First-principles data

| formula | space group | method | result |
|---|---|---|---|
| alumina | R-3 | SevenNet-l3i5 (machine-learned potential) | cell volume (hexagonal axes, Z = 6) 276.1 Å³; volume per atom 9.203 Å³ |
| hafnium silicate | I-4m2 | DFT (LDA) | cell volume (12 atoms) 132.1 Å³ |
| Cs3AuPb4 | Pmmn | DFT-r2SCAN | cell volume (Z = 2) 731.0 Å³ |
| InGaO3 | R32 | PET-OMAD-S (machine-learned potential) | cell volume (hexagonal axes) 336.3 Å³; number of atoms in the cell 30 |